Simulation summary

* RbTlInCl6 (No. 149): r2SCAN+rVV10 modulus of the chlorine nuclear quadrupole coupling e²Qq/h 19.9 MHz, highest-frequency Cl NQR line 11.1 MHz
* Pb4O(BO3)(PO4) (No. 14), V_Pb center, site 4e at 0.27 0.51 0.77, in the growth that favours it most: r2SCAN with HSE06 band edges (remark: further charges may be stable) E_f(q = 0, EF = E_VBM) 2.86 eV, E_f(q = -2, EF = E_VBM) 4.74 eV, E_f(q = -3, EF = E_VBM) 8.43 eV, E_f(q = -4, EF = E_VBM) 12.50 eV
* La5P4Se (No. 71): r2SCAN+rVV10 elastic constant C11 138 GPa, elastic constant C12 27.0 GPa, elastic constant C13 70.2 GPa, elastic constant C22 182 GPa, elastic constant C23 27.3 GPa, elastic constant C33 136 GPa
* Zr4N5, thin (100)-oriented layer, about 11 Å thick: SOGGA calculated VBM–CBM gap 0.0 eV
* Cs2TlBiO4 (I-4): DFT (r2SCAN) energy offset between the first and second valence bands 1.88 eV
* Mg2ScSbO6 (R3): DFT (r2SCAN) ε_inf 3.68, ε_ion 8.49, RI 1.92, optical birefringence 0.013, reflectivity below the band gap 0.099, electronic part of the polarisability (αel) 12.4 Å³ per formula unit
* HfIrAl (Pnma): DFT (r2SCAN) orbital-resolved DOS at EF for Hf 5d (eV⁻¹ per Hf atom) 0.58, orbital-resolved DOS at EF for Ir 5d (eV⁻¹ per Ir atom) 0.26, orbital-resolved DOS at EF for Al 3p (eV⁻¹ per Al atom) 0.30
* LaMoO4 (No. 15), at 300 K: r2SCAN+U percentage ratio of third-order to harmonic forces under classical thermal sampling 15, percentage contribution of four-phonon processes to the scattering of heat-carrying phonons 9, off-diagonal contribution to lattice thermal conductivity in percent 13
* Ba5Er2Al2ZrO13 (No. 194): hybrid DFT (HSE06) (remark: 4f levels left out) calculated smallest direct gap 3.91 eV
* hexagonal Ni3N: DFT (r2SCAN) elastic stiffness c33 311.2 GPa, elastic stiffness c44 94.39 GPa, ν (Hill average) 0.339, vL (polycrystal) 6.321 km s⁻¹, isotropic aggregate VS 3.122 km s⁻¹, Debye characteristic temperature from elastic data 490.9 K
* La2CuScSe5 (No. 36): hybrid DFT (HSE06) calculated VBM–CBM gap 0.9 eV
* CuAu4Zn2Sn (No. 166): DFT (r2SCAN) per-atom electron population of the occupied Cu(3d) states 9.8, occupied Cu 3d band centre relative to EF -2.72 eV, per-atom electron population of the occupied Au(5d) states 9.7, occupied Au 5d band centre relative to EF -5.02 eV, per-atom electron population of the occupied Zn(3d) states 10, occupied Zn 3d band centre relative to EF -7.89 eV
* Ag3P (No. 221): DFT (r2SCAN) average volume per atom 27 A^3/atom
* AgCmTe2 (No. 113): r2SCAN+rVV10 Ag–Te nearest-neighbor distance 2.91 angstrom, Cm–Te nearest-neighbor distance 3.05 angstrom
* CrTiO4 (No. 12): r2SCAN+U Cr local moment 1.64 Bohr magnetons, Ti local moment 0.06 Bohr magnetons
* Na2PtTeO6 (No. 163), at 300 K: DFT (r2SCAN) lattice contribution to the thermal conductivity along a within one grain of size 100 nm 8.2 W/m-K, lattice contribution to the thermal conductivity along b within one grain of size 100 nm 8.2 W/m-K, intragranular κ_lat along the c axis (grain size 100 nm) 1.8 W/m-K